- rhombohedral NaThON [R-3m, no. 166]: r2SCAN meta-GGA conduction-band effective mass parallel to the ab plane 0.50 m_0, m_e* along c 0.61 m_0
- orthorhombic AgZn6Ga [Amm2, no. 38]: r2SCAN meta-GGA reflectance dip wavelength 430 nm, reflectivity at the dip wavelength 74 %